compound & space group & system & method & remark & result \\
\hline
CdCuGe$_2$As$_4$ & I-4 & (001) biaxial strain, ε = +1.2% & PBEsol & doubtful: the average over energy may be far from the value at the Fermi level itself, and can even change the other way & density of states within about 0.2 eV of the Fermi level 0.457 states/eV per atom \\
AlCoLi$_2$O$_4$ & C2/m & - & r2SCAN+U & - & distance to the next valence band 0.23 eV \\